Q: What does PET-MAD-S 1.6 (machine-learned potential) give for Al2GaIn2P5 [R3m]?
A: The conventional cell volume (hexagonal axes) is 674.6 Å³ and the number of formula units Z is 3.

Q: What does HSE06+D3 give for fcc Ar [Fm-3m]?
A: The unit cell volume (4 atoms) is 170.2 Å³ and the volume per atom is 42.56 Å³.

Q: What does MACE-MPA-0 (machine-learned potential) give for TaZrCSi [P4/mmm]?
A: The volume of the unit cell is 60.43 Å³, the number of formula units Z is 1 and the volume per atom is 15.11 Å³.

Q: What does WC give for Cu3Au [P4/nmm]?
A: The unit cell volume is 104.3 Å³ and the number of atoms in the cell is 8.

Task: estimate the GGA-PBEsol result for double half-Heusler InNi2Ti2Sb.
Answer: conventional cell volume 403.9 Å³ and number of atoms in the cell 24

Task: estimate the Tersoff (force field) result for Si3C [P-4m2] (remark: doubtful: it relaxed to a cell whose proportions differ from the given one's by over 8%).
Answer: unit cell volume 56.83 Å³, number of formula units Z 1 and volume per atom 14.21 Å³

Task: estimate the r2SCAN meta-GGA result for TiZr2N [P6_3/mmc].
Answer: volume of the conventional unit cell (Z = 2) 134.5 Å³

Q: What does r2SCAN meta-GGA give for Ga2Ce3B12 [I4_1/amd]?
A: The volume of the conventional unit cell (68 atoms) is 824.8 Å³.

Task: estimate the GGA-PBEsol result for PbCuDy [P4_222].
Answer: unit cell volume (Z = 4) 295.0 Å³ and volume per atom 24.59 Å³

Q: What does GGA-PBEsol give for Sn2Ge2Hf3SiO16 [Pmm2]?
A: The volume of the conventional unit cell is 266.3 Å³ and the number of formula units Z is 1.

Q: What does PET-OMat-S (machine-learned potential) give for Co2IrGeSi2 [P4mm]?
A: The cell volume V (Z = 1) is 75.15 Å³.

Task: estimate the r2SCAN-L result for Al5CuZr [P4/mmm].
Answer: cell volume V (Z = 1) 115.4 Å³ and volume per atom 16.48 Å³

Q: What does r2SCAN meta-GGA give for Fe6AlGe [P4/mmm]?
A: The cell volume V is 97.23 Å³ and the number of formula units Z is 1.

Task: estimate the GGA-PBEsol result for Na3Ag3SbAs [R3m].
Answer: volume of the unit cell (hexagonal axes) 572.6 Å³ and number of atoms in the cell 24

Q: What does GGA-PBE give for Mo4Ru [I4/mmm]?
A: The conventional cell volume (10 atoms) is 156.5 Å³ and the volume per atom is 15.65 Å³.

Q: What does DFT-LDA give for AlGa2As3 [P3m1]?
A: The volume of the unit cell is 133.4 Å³, the number of atoms in the cell is 6 and the volume per atom is 22.23 Å³.

Task: estimate the HSE06+D3(BJ) result for Sn3S4Se2 [C2/m].
Answer: unit cell volume (18 atoms) 411.4 Å³

Q: What does r2SCAN meta-GGA give for ScTm3O6 [R3]?
A: The volume of the unit cell (hexagonal axes, Z = 3) is 394.5 Å³.

Task: estimate the r2SCAN meta-GGA result for Mn2In2O7 [Fd-3m].
Answer: volume of the conventional unit cell (88 atoms) 917.8 Å³

Q: What does PET-OMat-S (machine-learned potential) give for Sn3SeTe2 [P-3m1]?
A: The unit cell volume is 186.4 Å³ and the number of atoms in the cell is 6.

Q: What does GGA-PBE give for Pt2AgTi [P4/mmm]?
A: The unit cell volume (4 atoms) is 63.79 Å³.

Q: What does r2SCAN meta-GGA give for SnAg3As7 [P2_1/m]?
A: The cell volume V (Z = 2) is 513.7 Å³.

Q: What does GGA-PBEsol give for Fe3Mn [Pm-3m] (remark: doubtful)?
A: The volume of the unit cell (Z = 1) is 41.98 Å³ and the volume per atom is 10.49 Å³.

Q: What does GGA-PBEsol give for TaMg2O3 [P-3m1]?
A: The volume of the unit cell (Z = 1) is 58.04 Å³.

Task: estimate the GGA-PBEsol result for Ca4Cl5F3 [P-43m].
Answer: volume of the unit cell (Z = 1) 246.6 Å³ and volume per atom 20.55 Å³

Q: What does vdW-DF-cx give for cubic perovskite CaRbF3?
A: The cell volume is 88.70 Å³, the number of formula units Z is 1 and the volume per atom is 17.74 Å³.

Task: estimate the r2SCAN meta-GGA result for SnAu6Ag2 [C2/m].
Answer: cell volume V (18 atoms) 325.8 Å³

Task: estimate the r2SCAN+U+rVV10 result for WCl3 [Pm-3m].
Answer: conventional cell volume (Z = 1) 117.4 Å³ and volume per atom 29.36 Å³

Task: estimate the GGA-PBE result for Co2Sr11Si10 [C2/m].
Answer: conventional cell volume 1219 Å³ and number of atoms in the cell 46

Task: estimate the PET-MAD-S 1.6 (machine-learned potential) result for SnPd2Li [Fm-3m].
Answer: unit cell volume (16 atoms) 249.8 Å³

Q: What does HSE06 hybrid DFT give for CsLiCdTe2 [I-4m2]?
A: The unit cell volume (Z = 2) is 346.2 Å³ and the volume per atom is 34.62 Å³.

Task: estimate the SG4 result for MgLiCl2Br [P2_1/m].
Answer: unit-cell volume 221.9 Å³, number of formula units Z 2 and volume per atom 22.19 Å³